## ThSrBr6 (Pmma), lanthanum substituting for strontium, in the growth that favours it most
r2SCAN+rVV10 with HSE06 band edges results
remark: further charges may be stable; Its formation energy is below zero at every Fermi level, so either the crystal takes up this defect in bulk, or a competing phase that would limit it isn't listed
formation energy with Fermi level at valence band top (charge +1): -3.32 eV
formation energy with Fermi level at valence band top (charge 0): -0.15 eV

## zinc-blende ZnS (F-43m), zinc vacancy, in the growth that favours it most
r2SCAN with HSE06 band edges results
remark: further charges may be stable
formation energy with Fermi level at valence band top (charge +4): 2.04 eV
formation energy with Fermi level at valence band top (charge +3): 1.76 eV
formation energy with Fermi level at valence band top (charge +2): 1.73 eV
formation energy with Fermi level at valence band top (charge 0): 2.83 eV
formation energy with Fermi level at valence band top (charge -1): 3.30 eV
formation energy with Fermi level at valence band top (charge -2): 4.55 eV

## Ba3NF3 (P2_1/m), nitrogen vacancy, in equilibrium with the phases into which the crystal would decompose
r2SCAN with HSE06 band edges results
remark: further charges may be stable
formation energy with Fermi level at valence band top (charge +3): -1.79 eV
formation energy with Fermi level at valence band top (charge +2): -1.75 eV
formation energy with Fermi level at valence band top (charge +1): -0.26 eV

## SnCdCu2Te4 (I-42m), nitrogen substituting for tellurium, in the growth that favours it most
r2SCAN+rVV10 with HSE06 band edges results
formation energy with Fermi level at valence band top (charge 0): 3.31 eV
formation energy with Fermi level at valence band top (charge -1): 3.34 eV

## C3H4BN2Cl3 (P-1), oxygen substituting for chlorine, site 2i at 0.26 0.25 0.94, in equilibrium with the phases into which the crystal would decompose
r2SCAN+rVV10 with HSE06 band edges results
formation energy with Fermi level at valence band top (charge +1): 2.08 eV
formation energy with Fermi level at valence band top (charge 0): 2.79 eV
formation energy with Fermi level at valence band top (charge -1): 4.12 eV

## Sc4Ba3O9 (R-3m), samarium substituting for scandium, site 6c at 0 0 0.16, in the growth that favours it most
r2SCAN with HSE06 band edges results
remark: further charges may be stable
formation energy with Fermi level at valence band top (charge -1): 5.05 eV

## CaO (calcia), sodium substituting for calcium, in the growth that favours it most
r2SCAN with HSE06 band edges results
remark: further charges may be stable
formation energy with Fermi level at valence band top (charge 0): 0.91 eV
formation energy with Fermi level at valence band top (charge -1): 1.72 eV

## CdCu2SiTeSe3 (Cm), terbium substituting for cadmium, in the growth that favours it most
r2SCAN with HSE06 band edges results
formation energy with Fermi level at valence band top (charge +1): 0.58 eV
formation energy with Fermi level at valence band top (charge 0): 1.94 eV
formation energy with Fermi level at valence band top (charge -1): 3.87 eV